Calculated properties

1. ordered LuSe$_{0.5}$S$_{0.5}$ [P4/mmm, tetragonal]: PET-OMAD-S (machine-learned potential) ΔE$_{mix}$ vs. Fm$\bar{3}$m LuS and Fm$\bar{3}$m LuSe 22.64 meV atom⁻¹